{"compound": "La2GeS", "space_group": "#141", "system": "(001) surface plane", "method": "r2SCAN", "surface energy per unit area [J/m2]": 0.64}
{"compound": "CuLaO2", "space_group": "#194", "system": "(10-10) surface plane, top layer CuO2, then 2 La", "method": "r2SCAN", "surface energy per unit area [J/m2]": 0.67}
{"compound": "monoclinic double perovskite MoCaSr2O6", "system": "(112) surface plane", "method": "r²SCAN+rVV10", "surface energy per unit area [J/m2]": 1.22}
{"compound": "Ta4PtP", "space_group": "P4/mcc", "system": "(102) surface", "method": "r2SCAN", "surface energy per unit area [J/m2]": 2.38}